First-principles data

[r²SCAN] ordered SrPt2In0.5Ga1.5 (space group P-4m2, #115): L* value = 83, a* coordinate in CIELAB color space = -4, yellowness (b*) = 8, C* value in CIELAB color space = 9
[r²SCAN] CaAg2Ga3 intermetallic (space group C2/m, #12): L* value = 84, a* coordinate in CIELAB color space = 2, yellowness (b*) = -2, C* value in CIELAB color space = 3
[r²SCAN] ordered ScIn0.5Ga0.5 (space group P4/mmm, #123): L* value = 76, a* coordinate in CIELAB color space = -1, yellowness (b*) = -1, C* value in CIELAB color space = 1
[r²SCAN] Sr2CaPd4Zn3 intermetallic (space group P-4m2, #115): L* value = 81, a* coordinate in CIELAB color space = -1, yellowness (b*) = 11, C* value in CIELAB color space = 11
[r²SCAN] HfTiMoZn intermetallic (space group P4mm, #99): L* value = 74, a* coordinate in CIELAB color space = 2, yellowness (b*) = -5, C* value in CIELAB color space = 5
[r²SCAN] MgZrPd2Ag2In2 (space group P-4m2, #115): L* value = 75, a* coordinate in CIELAB color space = 5, yellowness (b*) = 4, C* value in CIELAB color space = 7
[r2SCAN+rVV10] NaCl-type praseodymium monoarsenide: L* value = 65, a* coordinate in CIELAB color space = 1, yellowness (b*) = -1, C* value in CIELAB color space = 2
[r²SCAN] calcium cobalt zinc carbide Ca2CoZnC (space group P4/mmm, #123): L* value = 77, a* coordinate in CIELAB color space = -3, yellowness (b*) = 0.00, C* value in CIELAB color space = 3
[r²SCAN] PtAu2Sn3 intermetallic (space group R-3c, #167): L* value = 89, a* coordinate in CIELAB color space = -4, yellowness (b*) = 7, C* value in CIELAB color space = 8
[r²SCAN] BaCuAl (space group P213): L* value = 82, a* coordinate in CIELAB color space = -4, yellowness (b*) = 8, C* value in CIELAB color space = 9
[r²SCAN] YSc2Fe intermetallic (space group P4/mmm, #123): L* value = 76, a* coordinate in CIELAB color space = 0.00, yellowness (b*) = 4, C* value in CIELAB color space = 4
[r²SCAN] CoIrZnAl intermetallic (space group F-43m, #216): L* value = 83, a* coordinate in CIELAB color space = -1, yellowness (b*) = 10, C* value in CIELAB color space = 10
[r²SCAN] Mo2Ir3Zn intermetallic (space group P4/mmm, #123): L* value = 83, a* coordinate in CIELAB color space = 0.00, yellowness (b*) = -1, C* value in CIELAB color space = 1
[r²SCAN] ordered CaIrIn1.5Al0.5 (space group Cm, #8): L* value = 76, a* coordinate in CIELAB color space = 1, yellowness (b*) = 3, C* value in CIELAB color space = 3
[r²SCAN] HgTl (space group Pm-3m): L* value = 79, a* coordinate in CIELAB color space = 23, yellowness (b*) = 16, C* value in CIELAB color space = 28
[r²SCAN] calcium rhodium silicide Ca2RhSi3 (space group Fmmm, #69): L* value = 72, a* coordinate in CIELAB color space = 2, yellowness (b*) = 7, C* value in CIELAB color space = 8
[r²SCAN] Pd3Ag2Ga intermetallic (space group Cmmm, #65): L* value = 80, a* coordinate in CIELAB color space = 2, yellowness (b*) = 1, C* value in CIELAB color space = 2
[r²SCAN] Ca2Pd3GaAl4 intermetallic (space group P-4m2, #115): L* value = 87, a* coordinate in CIELAB color space = -3, yellowness (b*) = 6, C* value in CIELAB color space = 7
[r²SCAN] silver copper selenide AgCu8Se6 (space group R-3, #148): L* value = 56, a* coordinate in CIELAB color space = -1, yellowness (b*) = -8, C* value in CIELAB color space = 9
[r²SCAN] Fe3Zn5 intermetallic (space group Cmmm, #65): L* value = 76, a* coordinate in CIELAB color space = 2, yellowness (b*) = 2, C* value in CIELAB color space = 3
[r²SCAN] Hf2RhIr intermetallic (space group Cmcm, #63): L* value = 75, a* coordinate in CIELAB color space = 2, yellowness (b*) = 7, C* value in CIELAB color space = 7
[r²SCAN] TaNb4V intermetallic (space group P-3m1, #164): L* value = 80, a* coordinate in CIELAB color space = 0.00, yellowness (b*) = 2, C* value in CIELAB color space = 2
[r²SCAN] MnNi2Ir intermetallic (space group I-4m2, #119): L* value = 85, a* coordinate in CIELAB color space = -1, yellowness (b*) = 0.00, C* value in CIELAB color space = 1
[r²SCAN] cobalt germanide CoGe4 (space group P3_121, #152): L* value = 83, a* coordinate in CIELAB color space = 0.00, yellowness (b*) = 0.00, C* value in CIELAB color space = 0.00